Calculated properties

[an estimate of Ce³⁺'s light (r2SCAN+U ΔSCF and a learned potential's force constants, scaled to measurement)] AlYBa2O5 (space group P2_1/m): estimated energy of Ce³⁺'s 5d-4f emission = 2.46 eV
[an estimate of Ce³⁺'s light (r2SCAN+U ΔSCF and a learned potential's force constants, scaled to measurement)] Al2Sr2SiO7 (space group P2_1): estimated energy of Ce³⁺'s 5d-4f emission = 3.46 eV